r2SCAN with HSE06 band edges predicts that interstitial H in alpha-WLa2O6 has a PL band width W(300 K) for hole capture by the 0 state of 0.67 eV.
r²SCAN predicts that CaNiSi2 in Cmcm has a stiffness matrix element C44 of 79.2 GPa, a stiffness matrix element C55 of 50.6 GPa and a stiffness matrix element C66 of 58.2 GPa.